Computed values

## ZrFe2B4 (Immm)
SevenNet-0 (machine-learned potential) results
cell volume: 129.2 Å³
number of atoms in the cell: 14

## ScGaAl2O6 (Pna21)
DFT-r2SCAN results
cell volume: 410.8 Å³
number of atoms in the cell: 40

## MgZnSe2 (P3m1)
PET-MAD-S 1.6+D3(BJ) (machine-learned potential) results
cell volume (4 atoms): 96.46 Å³

## Mg2TiGeSe6 (R3)
PET-OMAD-S (machine-learned potential) results
cell volume (hexagonal axes): 661.5 Å³
number of atoms in the cell: 30
volume per atom: 22.05 Å³